DFT results

compound & space group & case & method & total spin moment ms of the cell [Bohr magnetons] & maximum site-projected spin moment [Bohr magnetons] \\
\hline
SrSnS₃ & R3̄ & vanadium replacing Sn, substituted fraction x = 1/6 & LDA & 0.966 & 0.856 \\